Calculated properties

* TlHfH2Cl8 (C2/m): r2SCAN+rVV10 principal EFG component V_zz at the H site 1.77 ×10²¹ V/m², asymmetry parameter η of the H EFG tensor 0.05, magnitude of e²qQ/h at the H site 0.122 MHz, max. NQR freq. (H) 0.093 MHz
* Na4SrBr6 (Cmcm): r2SCAN+rVV10 conduction-band effective mass 0.34 m₀
* CaTaF7 (P21/m): r2SCAN meta-GGA computed band gap E_g 6.19 eV
* Ti2V3Si4 (P21/c): r2SCAN meta-GGA real relative permittivity (n² − k²) at 633 nm 1.5, imaginary part of the relative permittivity at 633 nm 18